[r2SCAN + spin-orbit coupling] AgBi2Se3Cl (space group P2_1/m, #11) (remark: The undoped crystal's own electrons and holes change the coefficient by 10 μV/K or more up to 10¹⁸ per cm³ at 600 K and up to 10¹⁹ at 900 K, and the second set's often at heavier doping and lower temperature too. Those values hang on the gap, and on giving electrons and holes the same relaxation time. r2SCAN usually makes a gap too narrow. HSE06 gives these bands a gap of 0.81 eV): intrinsic electrical conductivity in the most conductive direction divided by the relaxation time at 300 K = 0.00017 ×10¹⁸ per Ω m s, intrinsic electrical conductivity in the most conductive direction divided by the relaxation time at 600 K = 0.083 ×10¹⁸ per Ω m s, intrinsic electrical conductivity in the most conductive direction divided by the relaxation time at 900 K = 0.84 ×10¹⁸ per Ω m s, second-largest principal value of intrinsic σ/τ at 300 K = 0.00010 ×10¹⁸ per Ω m s, second-largest principal value of intrinsic σ/τ at 600 K = 0.053 ×10¹⁸ per Ω m s, second-largest principal value of intrinsic σ/τ at 900 K = 0.57 ×10¹⁸ per Ω m s